Q: What does r2SCAN+rVV10 give for a SrTe(100) (Fm-3m)/CdS(10-10) (P6_3mc) junction?
A: The ideal work of separation (W_sep) is 0.515 J m⁻², the minimum distance across the interface d_min is 2.91 Å and the interface dipole potential is -1.40 eV.

Q: What does r2SCAN meta-GGA give for trigonal Al2GdSi2 (No. 164)?
A: The reflectivity (450 nm) is 49 %, the reflectivity (550 nm) is 46 %, the reflectivity (633 nm) is 47 % and the reflectivity (650 nm) is 47 %.

Q: What does r2SCAN meta-GGA give for triclinic CsTl2C2O6 (No. 2)?
A: The real dielectric function ε_1(633 nm) is 2.8 and the imaginary part of the relative permittivity at 633 nm is 1.3.

Task: estimate the r2SCAN meta-GGA result for monoclinic AuFeSb4 (No. 10).
Answer: 11 component of the elastic stiffness tensor in Voigt notation 113 GPa, 12 component of the elastic stiffness tensor in Voigt notation 71.8 GPa, 13 component of the elastic stiffness tensor in Voigt notation 50.5 GPa, 22 component of the elastic stiffness tensor in Voigt notation 102 GPa, 23 component of the elastic stiffness tensor in Voigt notation 31.5 GPa and 33 component of the elastic stiffness tensor in Voigt notation 168 GPa

Q: What does r2SCAN meta-GGA give for hexagonal Cu9Mn3La2P7 (No. 174)?
A: The barycentre of the filled part of the Cu 3d band referenced to the Fermi energy is -3.81 eV, the per-atom electron population of the occupied P(3p) states is 4.2 and the barycentre of the filled part of the P 3p band referenced to the Fermi energy is -4.47 eV.

Q: What does DFT (PBEsol) give for orthorhombic CSi7 (No. 38)?
A: The cell volume per atom is 17.3 Å³/atom.

Q: What does PET-OMAD-S (machine-learned potential) give for tetragonal ZnY5 (No. 123)?
A: The G_VRH is 25.50 GPa, the Hill Young's modulus E_H is 63.47 GPa, the elastic stiffness c11 is 73.48 GPa, the elastic stiffness c12 is 19.03 GPa, the elastic stiffness c13 is 32.04 GPa and the elastic stiffness c33 is 59.21 GPa.

Task: estimate the r2SCAN+D3(BJ) result for trigonal Sn4S5Se2Te (No. 156) (-2.25% uniaxial strain along [11-20]).
Answer: mean lateral strain ε_lat 0.631 %

Q: What does r2SCAN meta-GGA give for monoclinic InAg2Sr2 (No. 12)?
A: The minimum Ag–Ag interatomic distance is 2.81 Å, the minimum silver–indium bond distance d_min is 2.82 Å and the minimum strontium–silver bond distance d_min is 3.33 Å.

Task: estimate the r2SCAN+rVV10 result for an InGaSb2(100) (P-4m2) [zincblende (110)]/HgCdTe2(112) (P-4m2) [zincblende (110)] junction, fit 4.
Answer: ideal work of adhesion 0.90 J m⁻², closest atomic contact across the interface 2.69 Å and interface dipole energy -0.08 eV

Q: What does r2SCAN+rVV10 with HSE06 band edges give for Cd vacancy in KCdSb (P4/nmm) (in the growth that favours it most)?
A: The charge-state 0 formation energy (E_F at the VB maximum) is 1.32 eV, the charge-state -1 formation energy (E_F at the VB maximum) is 1.35 eV and the charge-state -2 formation energy (E_F at the VB maximum) is 1.47 eV.

Task: estimate the DFT (PBEsol) result for Ca3Ag2Al (P4/mmm).
Answer: calculated E_gap 0.00 eV

Q: What does r2SCAN meta-GGA give for tetragonal CoYGe3 (No. 107)?
A: The minimum cobalt–germanium bond distance d_min is 2.23 Å and the minimum yttrium–germanium bond distance d_min is 3.05 Å.

Q: What does r2SCAN meta-GGA give for monoclinic ZnIr2 (No. 8)?
A: The minimum iridium–zinc bond distance d_min is 2.62 Å and the minimum Ir–Ir interatomic distance is 2.65 Å.

Task: estimate the r2SCAN+rVV10 result for P4/mmm MnPt(110) on P63/mmc PtSb(10-10).
Answer: ideal work of separation (W_sep) 2.34 J m⁻², minimum distance across the interface d_min 2.58 Å and ΔΦ (MnPt relative to PtSb) -0.15 eV

Task: estimate the r2SCAN+U result for rhombohedral PdNiF6 (No. 148).
Answer: electron effective mass m* 3.90 m_e

Task: estimate the r2SCAN meta-GGA result for LiPr2(CN2)2F3 (C2/c).
Answer: minimum carbon–nitrogen bond distance d_min 1.22 Å, minimum lithium–fluorine bond distance d_min 1.97 Å and minimum praseodymium–fluorine bond distance d_min 2.37 Å

Q: What does r2SCAN+rVV10 shifted to the HSE06 gap give for BaAu2SiSe4 (I222)?
A: The refractive index for 589 nm light polarised parallel to the a-axis is 3.02, the refractive index n_b at 589 nm is 2.95 and the c-axis refractive index at 589 nm is 2.77.

Task: estimate the r2SCAN with HSE06 band edges result for the O-terminated diamond(001)/TiAl interface (remark: this method failed its lab check).
Answer: n-type Schottky barrier 3.29 eV and p-type Schottky barrier 2.01 eV

Task: estimate the r2SCAN meta-GGA result for Ba3GaO4F (I4/mcm).
Answer: Fröhlich electron-phonon coupling parameter for holes 8.09 and mean LO phonon frequency ω_LO 42 meV

Q: What does r2SCAN meta-GGA give for the tetragonal Co2FeHf (110) surface (No. 123)?
A: The work function is 4.30 eV.

Task: estimate the DFT (PBEsol) result for tetragonal AlOsMn (No. 129).
Answer: cell volume per atom 12.4 Å³/atom

Q: What does r2SCAN meta-GGA give for Ca2MnGa3 (Cmcm)?
A: The ρλ along the worst axis is 152 ×10⁻¹⁶ Ω m².

Task: estimate the r2SCAN meta-GGA result for a S-for-O substitution (S_O) in hexagonal YFrO2 (No. 194) (1 in 16) (remark: doubtful).
Answer: substitution energy E_sub 1.88 eV

Task: estimate the r2SCAN+rVV10 result for tetragonal SnAgCs2Cl6 (No. 139).
Answer: electronic density of states at the Fermi level N(E_F) 0.13 per eV per atom

Q: What does r2SCAN with HSE06 band edges give for a Ho atom occupying a Na lattice site in NaCdAs (Pnma, #62) (at the chemical potential limit most favorable to the defect) (remark: further charges may be stable)?
A: The charge-state +2 formation energy (E_F at the VB maximum) is 0.38 eV, the charge-state +1 formation energy (E_F at the VB maximum) is 0.60 eV and the charge-state 0 formation energy (E_F at the VB maximum) is 0.83 eV.

Task: estimate the r2SCAN shifted to the HSE06 gap result for rhombohedral ZrSc3Ag3S8 (No. 166).
Answer: calculated onset energy in excess of the band gap E_g 0.35 eV, energy at which direct absorption first reaches 10 per micrometre 2.89 eV, optical absorption coefficient for vertical transitions at a wavelength of 589 nm 0.00 per μm and ideal solar cell efficiency for a 0.5 μm thick absorber with direct absorption only 11.0 %

Task: estimate the r2SCAN meta-GGA result for Rh4Pd5Ge4 (I4/m).
Answer: bandwidth of hyperbolic dispersion 0.00 eV and average interband dielectric loss factor ε″ over the 800–2500 nm band 44

Q: What does HSE06 hybrid DFT give for Ac6TeO12 (R-3)?
A: The calculated E_gap is 4.11 eV.

Task: estimate the r2SCAN meta-GGA result for the Sr-Sc pair (Sr_Hf–Sc_Hf) in ordered Hf0.5Zr0.5O2 (No. 7) (an ordered alloy) (remark: the host may rearrange around Sc_Hf–Sr_Hf(+2); the host may rearrange around Sr_Hf(+2)).
Answer: complex binding energy (> 0 is attractive) for Sc_Hf^0 + Sr_Hf^+2 → (Sc_Hf-Sr_Hf)^+2 0.45 eV

Task: estimate the r2SCAN meta-GGA result for alpha-ThC2 (No. 15).
Answer: average on-site force constant of Th 180 N/m and average on-site force constant of C 344 N/m

Q: What does PET-OMAD-S (machine-learned potential) give for rhombohedral Ga2ZnLa (No. 166)?
A: The elastic stiffness c44 is 46.79 GPa, the VRH Poisson's ratio is 0.280, the longitudinal sound velocity v_l (polycrystalline) is 4.069 km s⁻¹, the speed of sound (shear waves, polycrystal) is 2.249 km s⁻¹ and the Debye temperature from elastic wave velocities is 271.4 K.